First-principles data

r2SCAN meta-GGA predicts that intermetallic LaAg6Ga2 (P4/mmm) (remark: metallic, and in good metals electrons carry most of the heat) has a bulk over shear modulus of 3.47, a longitudinal sound speed of 3.74 km/s, a transverse sound speed of 1.71 km/s, a mean sound speed of 1.92 km/s, a Debye temperature of 213 K and a minimum lattice thermal conductivity of 0.55 W/(m K). r2SCAN meta-GGA predicts that intermetallic CoIr2 (Cm) (remark: metallic, and in good metals electrons carry most of the heat) has a bulk over shear modulus of 1.96, a longitudinal sound speed of 5.31 km/s, a transverse sound speed of 2.93 km/s, a mean sound speed of 3.26 km/s, a Debye temperature of 409 K and a minimum lattice thermal conductivity of 1.1 W/(m K). r2SCAN meta-GGA predicts that strontium silver indium germanide (Sr2Ag4InGe3) (P-4m2) (remark: metallic, and in good metals electrons carry most of the heat) has a bulk over shear modulus of 2.55, a longitudinal sound speed of 3.76 km/s, a transverse sound speed of 1.91 km/s, a mean sound speed of 2.14 km/s, a Debye temperature of 225 K and a minimum lattice thermal conductivity of 0.53 W/(m K). r2SCAN meta-GGA gives Sr3Al2TiO9 (P-3m1) (remark: metallic, and in good metals electrons carry most of the heat) a bulk over shear modulus of 1.86, a longitudinal sound speed of 7.71 km/s, a transverse sound speed of 4.31 km/s, a mean sound speed of 4.80 km/s, a Debye temperature of 637 K and a minimum lattice thermal conductivity of 1.8 W/(m K). r2SCAN meta-GGA predicts that calcium palladium germanide (Ca2Pd2Ge3) (Cmcm) (remark: metallic, and in good metals electrons carry most of the heat) has a bulk over shear modulus of 1.80, a longitudinal sound speed of 4.95 km/s, a transverse sound speed of 2.80 km/s, a mean sound speed of 3.11 km/s, a Debye temperature of 343 K and a minimum lattice thermal conductivity of 0.81 W/(m K). r2SCAN+rVV10 predicts that In4CdP4S (R3m) has a bulk over shear modulus of 2.30, a longitudinal sound speed of 4.78 km/s, a transverse sound speed of 2.51 km/s, a mean sound speed of 2.81 km/s, a Debye temperature of 284 K and a minimum lattice thermal conductivity of 0.63 W/(m K). r2SCAN meta-GGA predicts that intermetallic SrPdAl11 (C2/m) (remark: metallic, and in good metals electrons carry most of the heat) has a bulk over shear modulus of 2.06, a longitudinal sound speed of 6.13 km/s, a transverse sound speed of 3.33 km/s, a mean sound speed of 3.71 km/s, a Debye temperature of 425 K and a minimum lattice thermal conductivity of 1.0 W/(m K). r2SCAN meta-GGA predicts that intermetallic ScZr2Ni3Al3 (Amm2) (remark: metallic, and in good metals electrons carry most of the heat) has a bulk over shear modulus of 2.26, a longitudinal sound speed of 6.21 km/s, a transverse sound speed of 3.28 km/s, a mean sound speed of 3.67 km/s, a Debye temperature of 435 K and a minimum lattice thermal conductivity of 1.1 W/(m K).